Simulation summary

r2SCAN+SOC run on AsS2 in C2 finished: S_undoped(900 K) with DOS scattering = 270 μV/K
r2SCAN+SOC run on Al1 F1 Ge1 Sr1 in P4/nmm, no. 129 (remark: The undoped crystal's own electrons and holes change the coefficient by 10 μV/K or more up to 10²⁰ per cm³ at 300 K, up to 10²⁰ at 600 K and up to 10²¹ at 900 K, and the second set's often at heavier doping and lower temperature too. Those values hang on the overlap, and on giving electrons and holes the same relaxation time. r2SCAN can close a real gap. HSE06 gives these bands no gap) finished: S_undoped(300 K) with DOS scattering = -88 μV/K, S_undoped(600 K) with DOS scattering = -53 μV/K, S_undoped(900 K) with DOS scattering = -37 μV/K
r2SCAN+SOC run on Cu1 Hf1 Sc1 Se4 in Imma, no. 74 (remark: The undoped crystal's own electrons and holes change the coefficient by 10 μV/K or more up to 10¹⁹ per cm³ at 300 K, up to 10²⁰ at 600 K and up to 10²⁰ at 900 K, and the second set's often at heavier doping and lower temperature too. Those values, of which some even have their sign reversed, hang on the gap, and on giving electrons and holes the same relaxation time. r2SCAN usually makes a gap too narrow. HSE06 gives these bands a gap of 0.47 eV) finished: S_undoped(300 K) with DOS scattering = -91 μV/K, S_undoped(600 K) with DOS scattering = -76 μV/K, S_undoped(900 K) with DOS scattering = -64 μV/K
HSE06+SOC run on Se1 Te2 in R3m, no. 160 finished: S_undoped(300 K) with DOS scattering = -675 μV/K, S_undoped(600 K) with DOS scattering = -328 μV/K, S_undoped(900 K) with DOS scattering = -211 μV/K
HSE06+SOC run on rucklidgeite (PbBi2Te4) in R-3m finished: S_undoped(300 K) with DOS scattering = -206 μV/K, S_undoped(600 K) with DOS scattering = -110 μV/K, S_undoped(900 K) with DOS scattering = -78 μV/K
r2SCAN+SOC run on rock-salt ScAs in Fm-3m (remark: The undoped crystal's own electrons and holes change the coefficient by 10 μV/K or more up to 10²¹ per cm³ at 300 K, up to 10²¹ at 600 K and up to 10²¹ at 900 K, and the second set's often at heavier doping and lower temperature too. Those values, of which some even have their sign reversed, hang on the overlap, and on giving electrons and holes the same relaxation time. r2SCAN can close a real gap. HSE06 gives these bands no gap) finished: S_undoped(300 K) with DOS scattering = -1 μV/K, S_undoped(600 K) with DOS scattering = -2 μV/K, S_undoped(900 K) with DOS scattering = -3 μV/K
r2SCAN+SOC run on Co1 Ge1 S1 in P2_1/c, no. 14 (remark: The undoped crystal's own electrons and holes change the coefficient by 10 μV/K or more up to 10¹⁸ per cm³ at 300 K, up to 10²⁰ at 600 K and up to 10²⁰ at 900 K, and the second set's often at heavier doping and lower temperature too. Those values hang on the gap, and on giving electrons and holes the same relaxation time. r2SCAN usually makes a gap too narrow. HSE06 gives these bands a gap of 0.39 eV) finished: S_undoped(300 K) with DOS scattering = 375 μV/K, S_undoped(600 K) with DOS scattering = 214 μV/K, S_undoped(900 K) with DOS scattering = 147 μV/K
r2SCAN+SOC run on CdGeAsP in I212121 (remark: The undoped crystal's own electrons and holes change the coefficient by 10 μV/K or more up to 10¹⁸ per cm³ at 900 K, and the second set's often at heavier doping and lower temperature too. Those values hang on the gap, and on giving electrons and holes the same relaxation time. r2SCAN usually makes a gap too narrow. HSE06 gives these bands a gap of 1.07 eV) finished: S_undoped(600 K) with DOS scattering = -540 μV/K, S_undoped(900 K) with DOS scattering = -349 μV/K
HSE06+SOC run on Ba2 Cu5 S6 Y1 in C2/m, no. 12 finished: S_undoped(900 K) with DOS scattering = -688 μV/K
r2SCAN+SOC run on Cu2TiS3 in C2/m (remark: The undoped crystal's own electrons and holes change the coefficient by 10 μV/K or more up to 10¹⁹ per cm³ at 600 K and up to 10²⁰ at 900 K, and the second set's often at heavier doping and lower temperature too. Those values hang on the gap, and on giving electrons and holes the same relaxation time. r2SCAN usually makes a gap too narrow) finished: S_undoped(900 K) with DOS scattering = -104 μV/K
HSE06+SOC run on Ag1 B1 Hg2 S4 in Pmn2_1, no. 31 finished: S_undoped(900 K) with DOS scattering = -889 μV/K
r2SCAN+SOC run on Bi2 Hf1 Mg1 Ni2 in I-42d, no. 122 (remark: The undoped crystal's own electrons and holes change the coefficient by 10 μV/K or more up to 10¹⁸ per cm³ at 300 K, up to 10¹⁹ at 600 K and up to 10²⁰ at 900 K, and the second set's often at heavier doping and lower temperature too. Those values hang on the gap, and on giving electrons and holes the same relaxation time. HSE06 gives these bands a gap of 0.26 eV) finished: S_undoped(300 K) with DOS scattering = 351 μV/K, S_undoped(600 K) with DOS scattering = 178 μV/K, S_undoped(900 K) with DOS scattering = 125 μV/K
HSE06+SOC run on Pt1 Se4 Sn1 in P2/m, no. 10 finished: S_undoped(600 K) with DOS scattering = 654 μV/K, S_undoped(900 K) with DOS scattering = 428 μV/K
r2SCAN+SOC run on Sr5P4 in Cmce (remark: The undoped crystal's own electrons and holes change the coefficient by 10 μV/K or more up to 10¹⁸ per cm³ at 900 K, and the second set's often at heavier doping and lower temperature too. Those values hang on the gap, and on giving electrons and holes the same relaxation time. r2SCAN usually makes a gap too narrow. HSE06 gives these bands a gap of 1.49 eV) finished: S_undoped(600 K) with DOS scattering = 717 μV/K, S_undoped(900 K) with DOS scattering = 427 μV/K
r2SCAN+SOC run on Cu1 La1 Si1 in P6_3/mmc, no. 194 (remark: The undoped crystal's own electrons and holes change the coefficient by 10 μV/K or more up to 10²¹ per cm³ at 300 K, up to 10²¹ at 600 K and up to 10²¹ at 900 K, and the second set's often at heavier doping and lower temperature too. Those values, of which some even have their sign reversed, hang on the overlap, and on giving electrons and holes the same relaxation time. r2SCAN can close a real gap. HSE06 gives these bands no gap) finished: S_undoped(300 K) with DOS scattering = 20 μV/K, S_undoped(600 K) with DOS scattering = 30 μV/K, S_undoped(900 K) with DOS scattering = 28 μV/K
r2SCAN+SOC run on HgCd2S3 in Cmc21 (remark: The undoped crystal's own electrons and holes change the coefficient by 10 μV/K or more up to 10¹⁸ per cm³ at 900 K, and the second set's often at heavier doping and lower temperature too. Those values hang on the gap, and on giving electrons and holes the same relaxation time. r2SCAN usually makes a gap too narrow. HSE06 gives these bands a gap of 1.60 eV) finished: S_undoped(600 K) with DOS scattering = -835 μV/K, S_undoped(900 K) with DOS scattering = -545 μV/K
r2SCAN+SOC run on BeGeAsP in Cc (remark: The undoped crystal's own electrons and holes change the coefficient by 10 μV/K or more up to 10¹⁸ per cm³ at 900 K, and the second set's often at heavier doping and lower temperature too. Those values hang on the gap, and on giving electrons and holes the same relaxation time. r2SCAN usually makes a gap too narrow. HSE06 gives these bands a gap of 1.33 eV) finished: S_undoped(600 K) with DOS scattering = 76 μV/K, S_undoped(900 K) with DOS scattering = 10 μV/K
HSE06+SOC run on Ag2Bi2O2SeS in P4mm finished: S_undoped(600 K) with DOS scattering = -749 μV/K, S_undoped(900 K) with DOS scattering = -503 μV/K
r2SCAN+SOC run on lanthanum copper oxytelluride in P4/nmm, no. 129 finished: S_undoped(600 K) with DOS scattering = -366 μV/K, S_undoped(900 K) with DOS scattering = -283 μV/K
HSE06+SOC run on In4 P4 S1 Zn1 in R3m, no. 160 finished: S_undoped(900 K) with DOS scattering = -760 μV/K
r2SCAN+SOC run on S2 Sc1 Tl1 in P6_3/mmc, no. 194 (remark: The undoped crystal's own electrons and holes change the coefficient by 10 μV/K or more up to 10¹⁸ per cm³ at 900 K, and the second set's often at heavier doping and lower temperature too. Those values hang on the gap, and on giving electrons and holes the same relaxation time. r2SCAN usually makes a gap too narrow. HSE06 gives these bands a gap of 1.27 eV) finished: S_undoped(600 K) with DOS scattering = 820 μV/K, S_undoped(900 K) with DOS scattering = 553 μV/K
r2SCAN+SOC run on La2SnS5 in Pbam (remark: The undoped crystal's own electrons and holes change the coefficient by 10 μV/K or more up to 10¹⁸ per cm³ at 300 K, up to 10¹⁹ at 600 K and up to 10²⁰ at 900 K, and the second set's often at heavier doping and lower temperature too. Those values, of which some even have their sign reversed, hang on the gap, and on giving electrons and holes the same relaxation time. r2SCAN usually makes a gap too narrow. HSE06 gives these bands a gap of 0.60 eV) finished: S_undoped(300 K) with DOS scattering = -356 μV/K, S_undoped(600 K) with DOS scattering = -192 μV/K, S_undoped(900 K) with DOS scattering = -137 μV/K
r2SCAN+SOC run on ordered LaSe1.75S0.25 in P1, no. 1 (remark: The undoped crystal's own electrons and holes change the coefficient by 10 μV/K or more up to 10¹⁹ per cm³ at 600 K and up to 10¹⁹ at 900 K, and the second set's often at heavier doping and lower temperature too. Those values hang on the gap, and on giving electrons and holes the same relaxation time. r2SCAN usually makes a gap too narrow) finished: S_undoped(300 K) with DOS scattering = -354 μV/K, S_undoped(600 K) with DOS scattering = -166 μV/K, S_undoped(900 K) with DOS scattering = -96 μV/K
HSE06+SOC run on Cd2 P1 Sb3 Sn2 in C2, no. 5 finished: S_undoped(300 K) with DOS scattering = -452 μV/K, S_undoped(600 K) with DOS scattering = -214 μV/K, S_undoped(900 K) with DOS scattering = -140 μV/K